## tetragonal Ti$_{2}$VCN$_{2}$ (No. 107)
PBE results
density of states within about 0.2 eV of the Fermi level: 0.445 states/eV per atom

## orthorhombic Na$_{2}$NiO$_{2}$ (No. 71)
r2SCAN+rVV10 results
net moment: 0.00 μB per atom

## orthorhombic Ru$_{4}$SiP(102) surface (No. 26)
learned potential, on a structure that it relaxed and DFT didn't results
adsorption energy of N by a learned potential, which relaxed the structure: -0.46 eV
adsorption energy of O by a learned potential, which relaxed the structure: -0.24 eV
adsorption energy of N less that of O by a learned potential, which relaxed the structure: -0.22 eV

## Cs2PoSe3 (Cm)
an optimally tuned hybrid with spin-orbit coupling results
calculated band gap: 2.04 eV

## D022 TaPd3 (I4/mmm)
r2SCAN results
least plasma energy over polarisations: 4.05 eV
share of sunlight that a flat surface absorbs: 47 %
plasmonic quality −ε1/ε2 at 633 nm: 0.00
reflectance at 633 nm: 53 %
share of daylight that a film 10 nm thick passes: 16 %

## CaMnF6 (R-3)
r2SCAN+U results
largest atomic moment: 2.49 μB
magnetisation: 0.32 T
lead of parallel spins over the best other order: 0.0 meV per magnetic atom

## orthorhombic LiCuZrS$_{3}$ (No. 36)
r2SCAN results
net moment: 0.00 μB per atom

## monoclinic BaP$_{4}$S (No. 11)
r2SCAN results
density: 3.26 g/cm³
energy above competing phases: 168 meV/atom
cohesive energy: 3.73 eV/atom
states at Fermi level: 0.02 per eV per atom

## cubic CsPbBr$_{3}$, +3% (111) biaxial strain, out-of-plane dimension fixed
LDA (VWN) results
calculated smallest direct gap: 1.553 eV

## NaTl-type LiCd (Fd-3m)
PBE+D3(BJ) results
density of states within about 0.2 eV of the Fermi level: 0.320 states/eV per atom
mean Fermi velocity: 10.53 10⁵ m/s

## monoclinic MnS$_{3}$ (No. 12)
PBE results
density: 3.63 g/cm³
energy above competing phases: 171 meV/atom
cohesive energy: 3.53 eV/atom
states at Fermi level: 0.33 per eV per atom

## orthorhombic HfGeTe$_{4}$ (No. 36)
r2SCAN+D4 results
density: 7.00 g/cm³
energy above competing phases: -13 meV/atom
measured: density = 7.35 g/cm³ (orthorhombic, 113 K, X-ray density)